{"formula": "Zr2AlC MAX phase", "sg": "P63/mmc, No. 194", "xc": "r2SCAN+rVV10", "magnetic moment per formula unit [μB]": 0.00}
{"formula": "Th2CoAu3", "sg": "P-6m2, No. 187", "xc": "r2SCAN meta-GGA", "remark": "another spin order may be lower", "magnetic moment per formula unit [μB]": 1.39}
{"formula": "CePdP", "sg": "P63/mmc", "xc": "DFT-LDA", "remark": "other calculations of this phase find no net moment", "magnetic moment per formula unit [μB]": 0.81}
{"formula": "NaMn2O3(OH)", "sg": "P-1, No. 2", "xc": "r2SCAN+U+rVV10", "magnetic moment per formula unit [μB]": 0.00}